Computed values

compound, symmetry, functional, result
V15Rh, Pm-3m, DFT (r2SCAN), cell volume 212.2 Å³; number of atoms in the cell 16; volume per atom 13.26 Å³
YAg2GaS4, I-4, MS-B86bl, cell volume (Z = 2) 392.3 Å³; volume per atom 24.52 Å³
AlRu7, P2/m, SevenNet-0 (machine-learned potential), cell volume (8 atoms) 112.1 Å³
hafnium ditelluride, P-3m1, PBE+D3(BJ), cell volume 85.62 Å³; number of formula units Z 1
Sc2Sn, Cmcm, DFT (r2SCAN), cell volume (12 atoms) 274.0 Å³; volume per atom 22.83 Å³
Cs2CrV2O8, Pba2, PBE+U, cell volume (26 atoms) 509.1 Å³
Ga4Bi2SeS, I-4m2, r²SCAN+D3(BJ), cell volume 359.4 Å³; number of formula units Z 2
Li7N2F, Cm, DFT (PBEsol), cell volume 182.2 Å³; number of formula units Z 2
barium hexafluorostannate, R-3, DFT (PBE), "cell volume (hexagonal axes, 24 atoms) 378.0 Å³"
TiZnAl2, I-4m2, DFT (r2SCAN), cell volume 123.0 Å³; number of atoms in the cell 8; volume per atom 15.38 Å³
D024 ZrPd3, P6_3/mmc, DFT (r2SCAN), cell volume (Z = 4) 256.2 Å³
cubic perovskite BaNbO3, -, DFT (PBEsol), cell volume 67.60 Å³; number of formula units Z 1